trigonal Ni₂Pd₄Cu₃Al₃ (#156)
functional: SevenNet-l3i5 (machine-learned potential)
unit cell volume: 160.7 Å³
number of formula units Z: 1